First-principles data

crystal  symmetry  theory  result
MnNi6As  Fm-3m  r²SCAN  cell volume V (32 atoms) 358.7 Å³; volume per atom 11.21 Å³
HfZr2GeO8  I-42m, tetragonal  vdW-DF3-opt2  conventional cell volume 262.3 Å³; number of atoms in the cell 24
Ba2CaSeO6  Fm-3m, cubic  HSE06  unit cell volume (Z = 4) 548.1 Å³
Rh2OS2  P2_1/m, monoclinic  r2SCAN+rVV10  conventional cell volume 151.4 Å³; number of formula units Z 2
Ti3VO8 (titanium vanadium oxide)  Immm, orthorhombic  PET-OMat-S (machine-learned potential)  cell volume (Z = 2) 254.8 Å³
Y3RuSb4 (yttrium ruthenium antimonide)  R-3m, rhombohedral  r2SCAN+rVV10  volume of the conventional unit cell (hexagonal axes, Z = 3) 640.6 Å³; volume per atom 26.69 Å³
RbUF4  Pnma  r²SCAN  unit cell volume 400.3 Å³; number of formula units Z 4
CaAlNpO6 (calcium aluminum neptunium oxide)  P-31c, trigonal  r²SCAN  conventional cell volume (Z = 2) 233.3 Å³
La36CrMo5O72  P-1  r²SCAN  conventional cell volume (114 atoms) 1817 Å³
Sr2HfRuO6 (strontium hafnium ruthenium oxide)  I4/m, tetragonal  GGA-PBEsol  unit-cell volume (20 atoms) 253.8 Å³
Li-Ti-Co compound LiTi2Co  Fm-3m, cubic  r²SCAN  unit cell volume 216.0 Å³; number of formula units Z 4
Nb2C (niobium carbide)  Pnnm, orthorhombic  PET-OMat-S (machine-learned potential)  unit cell volume (6 atoms) 85.29 Å³
HfSn3O8  C222  r²SCAN  conventional cell volume (Z = 2) 330.0 Å³; volume per atom 13.75 Å³
Ga2TeSe  R-3m, rhombohedral  PET-OMat-S (machine-learned potential)  unit cell volume (hexagonal axes) 285.1 Å³; number of formula units Z 3
BiSbS2I2  P2_1/m, monoclinic  r2SCAN+rVV10  conventional cell volume 366.8 Å³; number of formula units Z 2
Cs8(NO2)(N3)7  Pmm2  r²SCAN  cell volume (Z = 1) 690.9 Å³
Pt4In3Ge (platinum indium germanide)  I4/mmm, tetragonal  r²SCAN  unit cell volume 277.4 Å³; number of atoms in the cell 16; volume per atom 17.34 Å³
PbBi2TeSe3  P2/m, monoclinic  GFN1-xTB (tight binding)  volume of the unit cell (Z = 2) 376.3 Å³; volume per atom 26.88 Å³
SbAsNb2O8  P1, triclinic  PET-OMat-S (machine-learned potential)  unit-cell volume (Z = 1) 166.4 Å³; volume per atom 13.87 Å³
MnFeIr  I4mm  r²SCAN  cell volume (Z = 2) 81.60 Å³; volume per atom 13.60 Å³
USb2 (uranium antimonide)  P4/nmm, tetragonal  GGA-PBEsol  volume of the unit cell 153.7 Å³; number of atoms in the cell 6
K3InP2  Ibam  HSE06  unit cell volume (Z = 4) 760.6 Å³; volume per atom 31.69 Å³
Ba5In  P4/mmm  MACE-MPA-0 (machine-learned potential)  unit cell volume (Z = 1) 328.6 Å³; volume per atom 54.77 Å³
Pd4Au  Immm  r²SCAN  unit-cell volume 154.3 Å³; number of atoms in the cell 10